First-principles data

Interstitial H in Ca(SCN)2 (space group C2/c) was studied in r2SCAN with HSE06 band edges, where its emission linewidth at room temperature for electron capture by the 0 charge state equals 0.63 eV.

A beryllium dopant on a boron site (BeB) in Zn$_{4}$B$_{6}$O$_{13}$ (space group I$\bar{4}$3m, cubic) was studied in r2SCAN with HSE06 band edges (remark: further charges may be stable), where its emission linewidth at room temperature for electron capture by the 0 charge state equals 0.78 eV.